Sc4Ir3Zn (No. 166) / DFT (r2SCAN) / hyperbolic bandwidth: 0.00 eV / average interband contribution to Im(ε) in the 800–2500 nm range: 43
RbSmO2 (No. 166), uniaxially strained by +0.75% along [0001] / DFT (r2SCAN) / magnetic moment: 1.2 μ_B/atom
VNi2/InGaP2(001) interface / DFT (r2SCAN) / interface energy: 0.39 J/m^2
Y2ScSb3 (No. 12) / r²SCAN+rVV10 / resistivity–mean free path product along the worst axis: 64.2 ×10⁻¹⁶ Ω m²
Ta3Si (Pnma) / DFT (r2SCAN) / zz component of the Si electric-field-gradient tensor in its principal axis system: 1.09 ×10²¹ V/m² / η of the EFG at Si: 0.52
C12H14Cl6N2Pu (No. 2) / r²SCAN+rVV10 / magnetic moment: 0.1 μ_B/atom
NbRh2Al3 (P4/mmm), (110) surface, 10.4 Å film / hybrid DFT (HSE06) / electronic DOS in a window of about ±0.2 eV centered on the Fermi energy: 0.446 states/eV per atom
Mg4Pd3Au2 (No. 12) / DFT (r2SCAN) / abs. cross section per particle volume (small sphere in water, 400–700 nm): 27 μm²/μm³ / abs. cross section per particle volume (small sphere in water, 700–1350 nm): 3.0 μm²/μm³
Y3Pt8In (No. 160) / DFT (r2SCAN) / unscreened free-carrier plasma energy ħω_p: 3.13 eV / lowest principal unscreened plasma frequency: 3.02 eV / lowest volume plasmon energy E_p: 12.54 eV / α_s (opaque sample): 42 % / daylight transmittance of a 10 nm film: 15 % / hyperbolic bandwidth: 0.00 eV
BaCu2ZrS4 (No. 23) / DFT (r2SCAN) / electron effective mass for density of states calculations: 1.5 m0 / N_c at room temperature: 4.7e+19 cm⁻³ / energy separation to the next conduction band: 0.22 eV / effective hole mass: 0.70 m0 / density of states effective mass of holes: 0.77 m0 / 300 K effective density of valence-band states N_V: 1.7e+19 cm⁻³
Ag4AuZn (No. 38) / DFT (r2SCAN) / Ag 4d PDOS at E_F (states/eV/Ag atom): 0.042 / Au 5d PDOS at E_F (states/eV/Au atom): 0.070 / Zn 3d PDOS at E_F (states/eV/Zn atom): 0.005
NaCaTiTaO6 (No. 7) / r²SCANh / heat of formation: -3.2 eV atom⁻¹
YPd6Cu (No. 123) / DFT (r2SCAN) / CIELAB lightness L*: 75 / a* (CIELAB colour): 5 / CIE b*: -7 / C* (CIELAB color): 9
Mg7Mn5V4O16 (P4mm) / r²SCAN+U / heat of formation: -2.5 eV atom⁻¹
Lu3MgZrN5(01-14) (No. 156) / DFT (r2SCAN) / surface formation energy: 1.4 J/m^2
FrNa2AsS4 (I-42m), +0.75% biaxial strain in the (100) plane / DFT (r2SCAN) (remark: without LO-TO splitting) / highest phonon wavenumber at q = 0 (without LO–TO splitting): 401 cm-1